{"formula": "VCoIrZn", "sg": "F-43m", "xc": "r²SCAN", "volume of the unit cell [Å³]": 205.1, "number of formula units Z": 4}
{"formula": "PdPtSbAs", "sg": "P3m1", "xc": "PET-OMAD-S (machine-learned potential)", "volume of the unit cell [Å³]": 75.84, "number of formula units Z": 1}